crystal; symmetry; system; theory; result
PbBF4Br; C2/m; -; r2SCAN+rVV10; volume 18.2 Å³/atom
SnPd4Sb; Pnma; -; r²SCAN; "field gradient Vzz (Sn) 17.0 ×10²¹ V/m²; field gradient's asymmetry (Sn) 0.33; field gradient Vzz (Sb) 14.6 ×10²¹ V/m²; field gradient's asymmetry (Sb) 0.65; quadrupole coupling size (Sb) 192 MHz; highest NQR line (Sb) 53.8 MHz"
RhMg3Sr; Pm-3m; -; r²SCAN; states at the Fermi level 0.54 per eV per atom
3R-indium(II) selenide; -; +1% [1-100] uniaxial strain; PET-OMAD-S+D3(BJ) (machine-learned potential); "energy relative to the unstrained cell 0.416 meV/atom; uniaxial stress, positive in tension 0.507 GPa"